First-principles data

Electrons as charge carriers in cadmium antimonide CdSb2 [I4_122, no. 98] was studied in r2SCAN with spin–orbit coupling (remark: The undoped crystal's own electrons and holes change the coefficient by 10 μV/K or more up to 10¹⁸ per cm³ at 300 K, up to 10¹⁹ at 600 K and up to 10¹⁹ at 900 K, and the second set's often at heavier doping and lower temperature too. Those values hang on the gap, and on giving electrons and holes the same relaxation time. r2SCAN usually makes a gap too narrow. HSE06 gives these bands a gap of 0.34 eV), where its Seebeck coefficient at room temperature and a carrier concentration of 1e+18 cm⁻³ equals -234 μV/K, its Seebeck coefficient at room temperature and a carrier concentration of 1e+19 cm⁻³ equals -102 μV/K and its Seebeck coefficient at room temperature and a carrier concentration of 1e+20 cm⁻³ equals -38 μV/K.

AsLaNiRhSn [P4/nmm, no. 129] was studied in DFT (r2SCAN), where its n(La 5d) per atom summed over filled states equals 2.1, its occupied La 5d band center relative to the Fermi level equals -2.61 eV, its n(La 4f) per atom summed over filled states equals 0.2, its occupied La 4f band center relative to the Fermi level equals -1.77 eV, its n(Ni 3d) per atom summed over filled states equals 8.9 and its occupied Ni 3d band center relative to the Fermi level equals -1.66 eV.

Within hybrid DFT (HSE06), FeO14P4V [P1, no. 1] is found to have a calculated minimum direct band gap of 2.34 eV.

Substitutional Fe on the Zn site in 6H-SZn (Wyck. 2b, frac. coords. 1/3 2/3 0.83) was studied in r2SCAN with HSE06 band edges (remark: further charges may be stable), where its number of unpaired electrons per defect of charge +1 equals 5, its number of unpaired electrons per defect of charge 0 equals 4 and its number of unpaired electrons per defect of charge -1 equals 3.

non-crystalline In25.7Zn17.9O56.4 was studied in r2SCAN+rVV10 (remark: a learned potential made the glass; this method failed its lab check; its conductivities tend to be low), where its κ at room temperature in the Allen-Feldman model equals 0.781 W/(m·K) and its thermal diffusivity at room temperature equals 0.306 mm²/s.

Within DFT (LDA), the lead germanide PbGe [C2/m, no. 12] (at a pressure of 2 GPa) (remark: without LO-TO splitting) is found to have a highest-frequency Γ mode without LO–TO splitting of 267 cm^-1.

non-crystalline SiCN:H (24 at.% Si, 31 at.% C, 28 at.% N and 17 at.% H, ρ = 2.571 g/cm³) was studied in r2SCAN+rVV10 (remark: a learned potential made the glass), where its constant-volume specific heat (harmonic approximation, 100 K) equals 0.180 J g⁻¹ K⁻¹, its constant-volume specific heat (harmonic approximation, 150 K) equals 0.345 J g⁻¹ K⁻¹, its constant-volume specific heat (harmonic approximation, 200 K) equals 0.506 J g⁻¹ K⁻¹, its constant-volume specific heat (harmonic approximation, 250 K) equals 0.654 J g⁻¹ K⁻¹, its constant-volume specific heat (harmonic approximation, 300 K) equals 0.785 J g⁻¹ K⁻¹ and its constant-volume specific heat (harmonic approximation, 400 K) equals 0.996 J g⁻¹ K⁻¹.

Within r2SCAN+rVV10, Sr2LaGaSe5 [Cmc21] is found to have a pressure coefficient of the band gap dE_g/dP of -16.9 meV/GPa, a calculated band gap volume deformation potential of 0.69 eV, a calculated V(∂Eg^dir/∂V) of 0.69 eV and an incompressibility K of 41.2 GPa.

Within r2SCAN+rVV10, the barium titanium arsenide Ba4TiAs4 [P-43n, no. 218] is found to have a calculated band gap of 1.28 eV.

β-Al0.75In0.25GaO3/β-Ga2O3, strained to β-Al0.75Ga1.25O3 (001) was studied in a dielectric-dependent hybrid with spin–orbit coupling, where its conduction band lineup (second layer measured from the first layer) equals -0.410 eV, its calculated bandgap of the first layer equals 5.61 eV and its calculated bandgap of the second layer equals 5.21 eV.

Within an optimally tuned hybrid with spin-orbit coupling, CuIn3Se5 [P1] is found to have a calculated band gap of 1.36 eV. In the lab, CuIn3Se5 (phase not stated) shows a band gap of 1.21 eV (298 K).

the hafnium iridium aluminum germanide Hf3IrAl3Ge2 [P-62m, no. 189] was studied in DFT (r2SCAN), where its spectral reflectance R(λ) at 450 nm equals 45 %, its spectral reflectance R(λ) at 550 nm equals 55 %, its spectral reflectance R(λ) at 633 nm equals 54 % and its spectral reflectance R(λ) at 650 nm equals 53 %.

Within r2SCAN with HSE06 band edges, a vacant Li site in lithium lead oxide Li8PbO6 [R-3, no. 148] (18f site at (0.02, 0.37, 0.88), most favorable growth conditions for the defect) (remark: further charges may be stable) is found to have an E_f(q = +1, EF = E_VBM) of 1.92 eV, an E_f(q = 0, EF = E_VBM) of 1.56 eV and an E_f(q = -1, EF = E_VBM) of 2.70 eV.

LaN [P63/mmc] was studied in WC, where its calculated band gap equals 0.00 eV.

C10H9BrRu [P21/m] was studied in r2SCAN+rVV10, where its hull distance equals 219 meV atom⁻¹, its cohesive energy Ec equals 5.01 eV per atom and its ρ equals 2.42 g/cm3.

A H interstitial in luzonite-type In0.25Ga0.75N (under the most favorable growth conditions for the defect) was studied in r2SCAN with HSE06 band edges, where its formation energy with the Fermi level at midgap equals 0.77 eV.

Within r2SCAN+rVV10, Ag4GeTe4 [Cmcm, no. 63] is found to have an electric field gradient (EFG) Vzz at germanium nuclei of -0.86 ×10²¹ V/m², an electric field gradient asymmetry η at the germanium nucleus of 0.34, a Ge quadrupolar coupling constant CQ (absolute value) of 4.09 MHz and a frequency of the uppermost Ge NQR line of 0.674 MHz.

Within r2SCAN+rVV10 with independent particles and HSE06's gap, at long wavelengths, the gold rhodium sulfide AuRhS2 [R-3m, no. 166] (gap: HSE06, wavelength: 589, thickness: 500) is found to have an independent-particle refractive index in the long-wavelength limit of 3.27 and a Δn(ω→0) in the IPA of 0.245.

BiMg2Se3F [P21/c] was studied in r2SCAN+rVV10, where its ρ equals 5.52 g/cm3, its energy above the convex hull of competing phases equals 60 meV atom⁻¹ and its cohesive energy Ec equals 3.73 eV per atom.

the barium silver sulfide Ba3Ag2S4 [C2/m, no. 12] was studied in r2SCAN+rVV10, where its n(Ag 4d) per atom summed over filled states equals 9.9, its Ag 4d-band center vs. VBM (occupied states) equals -3.27 eV, its n(Ba 5p) per atom summed over filled states equals 6.0, its Ba 5p-band center vs. VBM (occupied states) equals -12.24 eV, its n(S 3p) per atom summed over filled states equals 5.3 and its S 3p-band center vs. VBM (occupied states) equals -1.74 eV.

Substitutional N on the O site in orthorhombic Ba2O4Si (Wyckoff 4c, x = 0.49, y = 0.25, z = 0.58) was studied in hybrid DFT (HSE06), where its 0–0 transition energy for electron capture starting from charge state 0 equals 3.73 eV, its lattice relaxation energy for electron capture by the 0 charge state equals 1.21 eV, its mean energy of the phonons coupled to electron capture by a center of charge 0 equals 59 meV, its lower limit of the Huang-Rhys parameter for electron capture at q = 0 equals 20.4, its classical nonradiative multiphonon (NMP) barrier for electron capture in charge state 0 equals 1.32 eV and its luminescence band maximum for radiative capture of an electron by the defect with charge 0 equals 2.52 eV.

amorphous Si39Y34Al27 oxynitride with 39% N was studied in hybrid DFT (HSE06) (remark: a learned potential made the glass), where its calculated bandgap with tail states equals 4.233 eV.

SmCoO3 [Pnma] was studied in r2SCAN+U, where its C44 equals 104 GPa, its C55 equals 133 GPa and its C66 equals 119 GPa.

TaCoRu2 [P4/mmm] was studied in DFT (r2SCAN), where its real part of the dielectric function at 633 nm equals 4.0 and its ε2 at 633 nm equals 31.